PET-OMat-S (machine-learned potential) run on TaWSe8 (P422) finished: volume of the conventional unit cell (10 atoms) = 227.3 Å³
PET-OMATPES (a learned potential that was trained on r²SCAN), at its own relaxed structure and not DFT's run on C14 Os2La finished: conventional cell volume (Z = 4) = 231.0 Å³, volume per atom = 19.25 Å³
r2SCAN run on GaAuMn2 (P4/mmm) finished: unit cell volume (4 atoms) = 61.96 Å³
vdW-DF-cx run on HfMo2NbS8 (P-6m2) finished: conventional cell volume (12 atoms) = 226.1 Å³
r²SCAN+rVV10 run on Ga3NP2 (Imm2) finished: cell volume V = 201.1 Å³, number of formula units Z = 2, volume per atom = 16.76 Å³
LDA run on GaIn5As2Sb4 (C2) finished: cell volume = 733.6 Å³, number of formula units Z = 2
r2SCAN run on PtGd3P3 (P63/mmc) finished: conventional cell volume = 306.9 Å³, number of atoms in the cell = 14
MACE-MPA-0 (machine-learned potential) run on Rh3RuSr8 (Pm-3m) finished: cell volume V (Z = 1) = 404.3 Å³, volume per atom = 33.69 Å³
r2SCAN run on Co3Th7 (P63mc) finished: unit cell volume = 505.2 Å³, number of formula units Z = 2, volume per atom = 25.26 Å³
MACE-MPA-0 (machine-learned potential) run on AgSbTe2 (P42/mmc) finished: volume of the conventional unit cell = 458.0 Å³, number of atoms in the cell = 16
r2SCAN run on CuPt2Hf (Pmmn) finished: unit-cell volume = 123.9 Å³, number of formula units Z = 2
r2SCAN run on NH5AlBP2O9 (P21/c) finished: cell volume V (Z = 4) = 709.8 Å³, volume per atom = 9.340 Å³
PBE run on Ir3Si (Pm-3m) finished: cell volume = 56.21 Å³, number of atoms in the cell = 4, volume per atom = 14.05 Å³
r2SCAN run on PtSmGe2 (Immm) finished: unit cell volume (32 atoms) = 633.6 Å³
PBEsol run on HgK2BrCl3 (Cm) finished: unit cell volume (14 atoms) = 413.7 Å³, volume per atom = 29.55 Å³
r2SCAN run on Ir5MgSc6 (Immm) finished: cell volume = 411.1 Å³, number of atoms in the cell = 24
PET-OMat-S (machine-learned potential) run on Cu2Mg2Ba (I4/mmm) finished: volume of the conventional unit cell = 238.5 Å³, number of atoms in the cell = 10
r2SCAN run on Mg13Ba (Fm-3c) finished: cell volume V = 2916 Å³, number of atoms in the cell = 112
PBEsol run on CrMoNbTa (F-43m) finished: cell volume V = 246.2 Å³, number of formula units Z = 4
r2SCAN run on WNpB4 (Pbam) finished: cell volume V (24 atoms) = 258.2 Å³, volume per atom = 10.76 Å³
r2SCAN run on Au2PtMg3La3 (P-62m) finished: unit cell volume = 223.5 Å³, number of formula units Z = 1, volume per atom = 24.83 Å³
r2SCAN run on Al3C2N (Cm) finished: conventional cell volume = 1597 Å³, number of atoms in the cell = 144
r2SCAN run on B11 AgTi (P4/nmm) finished: unit cell volume = 68.53 Å³, number of atoms in the cell = 4, volume per atom = 17.13 Å³
r2SCAN run on PtTlRbF6 (P312) finished: volume of the unit cell (9 atoms) = 187.2 Å³, volume per atom = 20.80 Å³
r2SCAN run on YNiZnGe2 (I-4m2) finished: cell volume V (10 atoms) = 167.5 Å³
r2SCAN run on Ta5Ru6Zn (Cmmm) finished: volume of the conventional unit cell = 366.7 Å³, number of atoms in the cell = 24
HSE06 run on Au3AsSe4 (P-43m) finished: unit cell volume = 204.2 Å³, number of formula units Z = 1, volume per atom = 25.52 Å³
rev-vdW-DF2 run on Ta4SiC5 (R3m) finished: conventional cell volume (hexagonal axes) = 380.6 Å³, number of atoms in the cell = 30
PBE run on Si2O3F2 (I213) finished: unit cell volume = 640.9 Å³, number of formula units Z = 4
r2SCAN run on ZnAg2SiSe2S2 (C2) finished: unit-cell volume (16 atoms) = 357.7 Å³
rSCAN run on GaTi3Zr3Sb2 (P-62m) (remark: doubtful: the cell isn't fully relaxed) finished: unit cell volume (Z = 1) = 178.9 Å³
r2SCAN run on AgNi4Nb (F-43m) finished: cell volume = 298.3 Å³, number of formula units Z = 4